Simulation summary

Compound  Symmetry  System  Method  Adsorption energy E_ads of OH calculated using HSE06 with the D4 dispersion correction [eV]
Ca2LaFe2GaO8  Pm, #6  (001) facet  the study of adsorption in HSE06+D4 (starting from r2SCAN's structures)  0.14